Calculated properties

| Crystal | Symmetry | Theory | Remark | Result |
|---|---|---|---|---|
| Cs₃RbAg₂PAs | Pm | HSE06 | - | cell volume V 286.6 Å³; number of formula units Z 1 |
| NaBeP | P4/nmm | r2SCAN | - | cell volume V (Z = 2) 93.85 Å³; volume per atom 15.64 Å³ |
| Ni₂IrO₅ | P-1 | r2SCAN+U | - | cell volume V 167.4 Å³; number of formula units Z 2 |
| thallous selenide (Tl₂Se) | P-3m1 | r2SCAN+rVV10 | - | cell volume V (3 atoms) 94.94 Å³; volume per atom 31.65 Å³ |
| Fe₂IrRh₆ | C2/m | CHGNet 0.3.0 (machine-learned potential) | - | cell volume V (18 atoms) 249.4 Å³ |
| EuWON2 | P4/mmm | r2SCAN | - | cell volume V (Z = 1) 62.10 Å³ |
| vanadium (V) | Im-3m | PET-OMAD-S (machine-learned potential) | - | cell volume V (2 atoms) 25.88 Å³ |
| Cu₆PdSn | P4/mmm | SevenNet-l3i5 (machine-learned potential) | - | cell volume V (8 atoms) 108.6 Å³; volume per atom 13.57 Å³ |
| Ca₂SnGeO₆ | Fm-3m | r2SCAN | - | cell volume V (40 atoms) 464.0 Å³ |
| copper indium oxide (CuInO₂) | P4mm | PET-OMat-S (machine-learned potential) | - | cell volume V (4 atoms) 53.55 Å³ |
| Mn₂GeAs₃ | Imm2 | r2SCAN | - | cell volume V 280.0 Å³; number of atoms in the cell 12; volume per atom 23.33 Å³ |
| Janus SnSSe | P3m1 | LDA | - | cell volume V (Z = 1) 69.04 Å³ |
| BaCaBiH | P-6m2 | r2SCAN | - | cell volume V 118.3 Å³; number of formula units Z 1 |
| Hf₂MoAu | P4/mmm | LDA | - | cell volume V (Z = 1) 71.11 Å³ |
| InAlGe | P6₃/mmc | PET-OMat-S (machine-learned potential) | doubtful: it relaxed to a cell whose proportions differ from the given one's by over 8% | cell volume V 142.0 Å³; number of atoms in the cell 6; volume per atom 23.66 Å³ |
| B1 scandium monoselenide | - | PBE | - | cell volume V 164.7 Å³; number of formula units Z 4 |
| cadmium aluminate (CdAl₂O₄) | R3m | r2SCAN+D3(BJ) | - | cell volume V (hexagonal axes, 168 atoms) 1756 Å³ |
| rhombohedral sodium hexafluoroarsenate | R-3 | SevenNet-0 (machine-learned potential) | - | cell volume V (hexagonal axes, 24 atoms) 356.9 Å³ |
| Cd₂ZnS₃ | Cmc2₁ | r2SCAN | - | cell volume V 559.2 Å³; number of atoms in the cell 24 |
| In4N2PAs | I-42m | PET-OMat-S (machine-learned potential) | - | cell volume V (Z = 2) 343.5 Å³ |
| Bi2S3 | R-3m | r2SCAN+D4 | - | cell volume V (hexagonal axes, 15 atoms) 394.7 Å³ |
| YGaCO | R-3m | PBEsol | - | cell volume V (hexagonal axes) 322.5 Å³; number of atoms in the cell 24; volume per atom 13.44 Å³ |
| Pb₃Si₅ | C222 | SevenNet-l3i5 (machine-learned potential) | - | cell volume V (16 atoms) 360.6 Å³; volume per atom 22.54 Å³ |
| L21 Rh₂CuSn | - | PBEsol | - | cell volume V (Z = 4) 230.1 Å³; volume per atom 14.38 Å³ |